According to r2SCAN+rVV10, tetragonal Ba2NbO4 (space group #139) has a unit cell volume of 222.9 Å³ and a number of atoms in the cell of 14.

According to PET-MAD-S 1.6+D3(BJ) (machine-learned potential), YHAt2 (space group P63/mmc) has a unit cell volume of 223.2 Å³ and a number of formula units Z of 2.

At the BLYP level, Cd2HgZnS4 (space group P3m1) shows a unit cell volume of 211.8 Å³, a number of formula units Z of 1 and a volume per atom of 26.48 Å³.

At the AM05 level, tetragonal Ag6Si (space group #123) shows a unit cell volume of 121.2 Å³ and a number of formula units Z of 1.

At the r2SCAN level, orthorhombic ferrous sulphate (FeSO4) (space group #62) shows a unit cell volume of 283.2 Å³ and a number of formula units Z of 4.

According to r2SCAN, UPt8 (space group I4/mmm) has a unit cell volume (18 atoms) of 292.7 Å³ and a volume per atom of 16.26 Å³.

According to PBEsol, LiTiZnGa (space group Pmmm) has a unit cell volume (Z = 1) of 58.94 Å³.

At the optB88-vdW level, zinc-blende molybdenum mononitride shows a unit cell volume of 100.5 Å³ and a number of formula units Z of 4.

According to r2SCAN, tetragonal La2NiAu3Sn4 (space group #115) has a unit cell volume (Z = 1) of 235.9 Å³ and a volume per atom of 23.59 Å³.

According to PET-MAD-S 1.6 (machine-learned potential), tetragonal AgAuZnSiSe4 (space group #82) has a unit cell volume (16 atoms) of 381.9 Å³.

At the r2SCAN level, AlHfO2(BO3) (space group P-1) shows a unit cell volume of 773.6 Å³ and a number of formula units Z of 10.

At the r2SCAN+rVV10 level, trigonal Ni3Ag6Sn2Bi (space group #156) shows a unit cell volume of 206.6 Å³ and a number of atoms in the cell of 12.

According to r2SCAN+SOC, tetragonal LiAg4Zn4 (space group #139) has a unit cell volume of 275.6 Å³, a number of formula units Z of 2 and a volume per atom of 15.31 Å³.

According to r2SCAN, AcGaO3 (space group R-3c) has a unit cell volume (hexagonal axes, Z = 6) of 369.6 Å³.

According to r2SCAN, KBiTi2O6 (space group Pma2) has a unit cell volume (Z = 2) of 257.2 Å³ and a volume per atom of 12.86 Å³.

At the rMS-RPBEl level, tetragonal CdSn4Te5 (space group #139) shows a unit cell volume (20 atoms) of 623.3 Å³ and a volume per atom of 31.17 Å³.

At the PBEsol level, cubic Nb3In (space group #223) shows a unit cell volume (Z = 2) of 145.3 Å³.

At the PBE level, rhombohedral Mg5S4Se (space group #160) shows a unit cell volume (hexagonal axes) of 733.3 Å³ and a number of atoms in the cell of 30.

According to r2SCAN+rVV10, α-LiBi has a unit cell volume of 47.02 Å³, a number of formula units Z of 1 and a volume per atom of 23.51 Å³.

According to r2SCAN, Cs2Ta2TeSSe4 (space group P1) has a unit cell volume of 323.5 Å³ and a number of formula units Z of 1.

At the rev-vdW-DF2 level, Heusler ScPd2Sn (space group Fm-3m) shows a unit cell volume of 286.9 Å³ and a number of formula units Z of 4.

At the r2SCAN+D3(BJ) level, monoclinic ZrPtSSe3 (space group #6) shows a unit cell volume of 134.6 Å³ and a number of atoms in the cell of 6.

According to LDA, Y2Ir2Al (space group Immm) has a unit cell volume (10 atoms) of 192.3 Å³.

According to r2SCAN, tetragonal CsNaCd2P2 (space group #99) has a unit cell volume of 168.7 Å³ and a number of atoms in the cell of 6.